[DFT-LDA] ScAgZn₂ (Fm3̄m): cell volume V = 246.5 Å³, number of atoms in the cell = 16
[r²SCAN+SOC] Mo3Cu (Immm): unit cell volume = 118.5 Å³, number of atoms in the cell = 8
[r2SCAN meta-GGA] Ru₁₁Rh (Amm2): unit cell volume = 324.1 Å³, number of atoms in the cell = 24
[PET-MAD-S 1.6 (machine-learned potential)] In₂GaAlS₆ (Cm): unit cell volume (20 atoms) = 446.1 Å³
[r2SCAN meta-GGA] TiSi2 (I4/mmm): conventional cell volume = 84.42 Å³, number of atoms in the cell = 6
[PET-OMAD-S (machine-learned potential)] MgCdZnO₃ (P3m1): unit cell volume (Z = 1) = 78.99 Å³
[HISS+SOC] V10CuAu (C2/m): unit cell volume = 316.0 Å³, number of formula units Z = 2
[r2SCAN meta-GGA] pyrite-type SiO2 (Pa-3): unit-cell volume = 87.72 Å³, number of atoms in the cell = 12, volume per atom = 7.310 Å³
[DFT-LDA] CaAg₂Ge (R3̄m): cell volume V (hexagonal axes) = 239.3 Å³, number of formula units Z = 3, volume per atom = 19.94 Å³
[r2SCAN meta-GGA] rock-salt lanthanum monotelluride (Fm3̄m): volume of the unit cell (8 atoms) = 273.9 Å³
[SevenNet-l3i5 (machine-learned potential)] CeZnMg (P6₃/mmc): cell volume (6 atoms) = 136.6 Å³
[AM05] LaInSe₂ (P2₁): cell volume = 211.9 Å³, number of atoms in the cell = 8, volume per atom = 26.49 Å³
[r2SCAN meta-GGA] Y₃Ni (Pnma): volume of the unit cell = 426.6 Å³, number of atoms in the cell = 16, volume per atom = 26.66 Å³
[r2SCAN meta-GGA] LaPbO (P4/nmm): cell volume = 145.6 Å³, number of formula units Z = 2
[optB88-vdW] LiB₂C₂ (R3̄m): unit cell volume (hexagonal axes) = 125.7 Å³, number of formula units Z = 3, volume per atom = 8.380 Å³
[r²SCAN-L] Nb₃Ag₂ (I4/mmm): volume of the conventional unit cell (10 atoms) = 179.0 Å³